Computed values

Task: estimate the r2SCAN result for Sr3Pd2Cu2Ge4 (Immm).
Answer: plasma frequency 3.64 eV, rms Fermi velocity 4.65 ×10⁵ m/s, resistivity times mean free path 18.5 ×10⁻¹⁶ Ω m², lowest plasma frequency 1.86 eV, highest plasma frequency 4.41 eV and resistivity times mean free path along best axis 13.0 ×10⁻¹⁶ Ω m²

Task: estimate the r2SCAN result for PdGa12Al6 (R-3).
Answer: reflectance (450 nm) 77 %, reflectance (550 nm) 79 %, reflectance (633 nm) 79 % and reflectance (650 nm) 79 %

Q: What does r2SCAN give for NaBa2Cu3O6 (Fmmm)?
A: The net magnetic moment is 0.0 μB/atom.

Task: estimate the r2SCAN result for HfSbS (C2/m) (remark: metallic, and in good metals electrons carry most of the heat).
Answer: bulk over shear modulus 1.87, longitudinal sound speed 3.01 km/s, transverse sound speed 1.68 km/s, mean sound speed 1.87 km/s, Debye temperature 195 K and minimum lattice thermal conductivity 0.43 W/(m K)

Task: estimate the r2SCAN+rVV10 shifted to the HSE06 gap result for C49H26 (P1).
Answer: theoretical onset above band gap 0.07 eV and efficiency of an ideal solar cell 0.5 μm thick by direct absorption 14.6 %

Q: What does r2SCAN give for Zr5AgSb3 (P63/mcm)?
A: The bulk modulus is 121 GPa.

Task: estimate the r2SCAN+rVV10 result for RbK2Tl2Cl5 (Immm).
Answer: electrons per atom (filled shells, Tl 6p) 0.8, electrons per atom (filled shells, Cl 3p) 5.7 and band centre from the valence band top (filled shells, Cl 3p) -1.90 eV

Q: What does r2SCAN give for La2MgIn2 (C2/m)?
A: The resistivity times mean free path along worst axis is 49.5 ×10⁻¹⁶ Ω m² and the spin polarisation of current is 7 %.

Task: estimate the r2SCAN result for NiAgAu (P4/nmm).
Answer: resistivity times mean free path along worst axis 10.1 ×10⁻¹⁶ Ω m² and spin polarisation of current 42 %

Q: What does HSE06 give for TiV2O6 (Cm)?
A: The net magnetic moment is 0.0 μB/atom.

Q: What does TM give for VZn3 (P63/mmc)?
A: The net magnetic moment is 0.3 μB/atom.

Task: estimate the r2SCAN result for PdAsSe (P213).
Answer: density 7.46 g/cm³, energy above competing phases -49 meV/atom, cohesive energy 3.55 eV/atom and states at Fermi level 0.52 per eV per atom
Experimentally, PdAsSe (kalungaite, Pa-3) has a density of 7.59 g/cm³ (calculated from X-ray cell, natural mineral).

Q: What does r2SCAN give for the 119Sn Mössbauer parameters of Ba3In2Sn4 (C2/m)?
A: The mean isomer shift against CaSnO3 or SnO2 is 2.10 mm/s.

Task: estimate the r2SCAN and r2SCAN+rVV10 result for NH4BAsO4F (Cc).
Answer: electronic permittivity 2.52, ionic permittivity 2.99, refractive index 1.59, birefringence 0.036, reflectance below the gap 0.052 and electronic polarisability 8.92 Å³ per formula unit

Q: What does PBE0 give for Si_{Al}–N_{i} in wurtzite AlN (P63mc)?
A: The transition level above valence band (+2/+1) is 1.69 eV and the transition level above valence band (+1/0) is 2.12 eV.

Q: What does r2SCAN give for Y3As2Bi (P-3m1) (P-3m1 order with 33% unlike pairs)?
A: The volume is 27 Å³/atom.